Crystal; Space group; Method; Magnetic moment [μB/formula unit]
YBC; Cmcm; r2SCAN; 0.00